Calculated properties

Task: estimate the DFT-HSE06 result for Zr on Sc's site next to Zr on Sc's site in cubic Sc2O3 (Ia-3).
Answer: net spin moment (charge +2) 0 μB, net spin moment (charge 0) 0 μB, net spin moment (charge -1) 1 μB and net spin moment (charge -2) 0 μB

Task: estimate the DFT-HSE06 result for the C_O-Zr_Si complex in α-quartz SiO2 (remark: C_O–Zr_Si(-2) has rearranged away from the named sites).
Answer: net spin moment (charge -2) 0 μB